Simulation summary

galena (PbS) by r2SCAN meta-GGA → cell volume V 213.2 Å³, number of formula units Z 4, volume per atom 26.65 Å³
pyrite-type O2Pb (space group Pa-3) by CAM-B3LYP → cell volume V 150.7 Å³, number of atoms in the cell 12, volume per atom 12.56 Å³
AlC2Ta2Zr3 (space group P3m1) by DFT (PBEsol) → cell volume V (Z = 1) 129.6 Å³
Mo5Nb2 (space group R-3m) by MS0 → cell volume V (hexagonal axes) 338.6 Å³, number of atoms in the cell 21